Calculated properties

We ran r2SCAN on CaMgVO4F (space group C2/c) and found that its RMS atomic displacement (V, a axis, 298 K) is 0.068 angstrom, its V rms displacement from equilibrium along b, ⟨u_b²⟩^(1/2), at 298 K is 0.068 angstrom, its root mean square atomic displacement (V, ∥ c, 298 K) is 0.078 angstrom, its RMS atomic displacement (O, a axis, 298 K) is 0.092 angstrom, its O rms displacement from equilibrium along b, ⟨u_b²⟩^(1/2), at 298 K is 0.095 angstrom and its root mean square atomic displacement (O, ∥ c, 298 K) is 0.112 angstrom. When orthorhombic K₂HgCl₄·H₂O (space group Pbam, no. 55) is calculated with r2SCAN, the RMS atomic displacement (K, a axis, 298 K) is 0.165 angstrom, the K rms displacement from equilibrium along b, ⟨u_b²⟩^(1/2), at 298 K is 0.161 angstrom, the root mean square atomic displacement (K, ∥ c, 298 K) is 0.180 angstrom, the RMS atomic displacement (Hg, a axis, 298 K) is 0.195 angstrom, the Hg rms displacement from equilibrium along b, ⟨u_b²⟩^(1/2), at 298 K is 0.146 angstrom and the root mean square atomic displacement (Hg, ∥ c, 298 K) is 0.218 angstrom. When trigonal La₆MgGe₂S₁₄ (space group P3, no. 143) is calculated with r2SCAN, the root mean square atomic displacement (La, ∥ c, 298 K) is 0.091 angstrom, the root-mean-square displacement of lanthanum perpendicular to the c axis at 298 K is 0.086 angstrom, the root mean square atomic displacement (Mg, ∥ c, 298 K) is 0.116 angstrom, the root-mean-square displacement of magnesium perpendicular to the c axis at 298 K is 0.092 angstrom, the root mean square atomic displacement (Ge, ∥ c, 298 K) is 0.076 angstrom and the root-mean-square displacement of germanium perpendicular to the c axis at 298 K is 0.090 angstrom. When monoclinic CoInCrS₃ (space group P2₁/m, no. 11) is calculated with r2SCAN, the RMS atomic displacement (Co, a axis, 298 K) is 0.112 angstrom, the Co rms displacement from equilibrium along b, ⟨u_b²⟩^(1/2), at 298 K is 0.094 angstrom, the root mean square atomic displacement (Co, ∥ c, 298 K) is 0.088 angstrom, the RMS atomic displacement (In, a axis, 298 K) is 0.231 angstrom, the In rms displacement from equilibrium along b, ⟨u_b²⟩^(1/2), at 298 K is 0.209 angstrom and the root mean square atomic displacement (In, ∥ c, 298 K) is 0.263 angstrom. We ran r2SCAN on tetragonal ThFeAsN (space group P4/nmm, no. 129) and found that its root-mean-square displacement of thorium perpendicular to the c axis at 298 K is 0.067 angstrom, its root mean square atomic displacement (Fe, ∥ c, 298 K) is 0.096 angstrom, its root-mean-square displacement of iron perpendicular to the c axis at 298 K is 0.093 angstrom, its root mean square atomic displacement (As, ∥ c, 298 K) is 0.094 angstrom and its root-mean-square displacement of arsenic perpendicular to the c axis at 298 K is 0.088 angstrom. When Ir3Si2 (space group P-3m1) is calculated with r2SCAN, the root mean square atomic displacement (Ir, ∥ c, 298 K) is 0.057 angstrom, the root-mean-square displacement of iridium perpendicular to the c axis at 298 K is 0.055 angstrom, the root mean square atomic displacement (Si, ∥ c, 298 K) is 0.069 angstrom and the root-mean-square displacement of silicon perpendicular to the c axis at 298 K is 0.062 angstrom. When triclinic Ac₂BiIrO₈ (space group P1̄, no. 2) is calculated with r2SCAN, the RMS atomic displacement (Bi, a axis, 298 K) is 0.081 angstrom, the Bi rms displacement from equilibrium along b, ⟨u_b²⟩^(1/2), at 298 K is 0.074 angstrom, the root mean square atomic displacement (Bi, ∥ c, 298 K) is 0.058 angstrom, the RMS atomic displacement (Ac, a axis, 298 K) is 0.088 angstrom, the Ac rms displacement from equilibrium along b, ⟨u_b²⟩^(1/2), at 298 K is 0.073 angstrom and the root mean square atomic displacement (Ac, ∥ c, 298 K) is 0.076 angstrom. When brookite TiO2 (space group Pbca) is calculated with r2SCAN, the RMS atomic displacement (Ti, a axis, 298 K) is 0.066 angstrom, the Ti rms displacement from equilibrium along b, ⟨u_b²⟩^(1/2), at 298 K is 0.069 angstrom, the root mean square atomic displacement (Ti, ∥ c, 298 K) is 0.068 angstrom, the RMS atomic displacement (O, a axis, 298 K) is 0.071 angstrom, the O rms displacement from equilibrium along b, ⟨u_b²⟩^(1/2), at 298 K is 0.074 angstrom and the root mean square atomic displacement (O, ∥ c, 298 K) is 0.075 angstrom.